Calculated properties

1. triclinic Li3Se4 (P-1, No. 2): r²SCAN+rVV10 unit cell volume 303.4 Å³, number of formula units Z 2
2. CdSn2As2 (R-3m): r2SCAN meta-GGA unit cell volume (hexagonal axes) 370.2 Å³, number of atoms in the cell 15